Simulation summary

compound  space group  method  volume of the conventional unit cell [Å³]  number of formula units Z  volume per atom [Å³]
Pb$_3$Ge$_3$STe$_5$  Pmmm, no. 47  GGA-PBE  366.9  1  30.57